Ti4Si3Ge (space group P2/m) | revPBE | unit cell volume: 123.3 Å³ | number of formula units Z: 1